formula	symmetry	theory	electron effective mass in a direction tilted 15 degrees from the a axis [m_e]	electron effective mass at 21° from the normal to the ac plane [m_e]	electron effective mass at 4° from the normal to the ab plane [m_e]
CsCa(N$_{3}$)$_{3}$·H$_{2}$O	No. 2	DFT (r2SCAN)	1.0	4.0	27